Calculations on InSbTe3 in R3m with rev-vdW-DF2 yield an IP of the freestanding monolayer of 5.242 eV, a net sheet magnetisation of a free-standing layer of 0 μB per nm², a theoretical difference between the minimum direct gap and the fundamental band gap of the freestanding monolayer of 0.69 eV and a theoretical bandgap difference ΔEg (isolated layer minus bulk crystal) of 0.29 eV.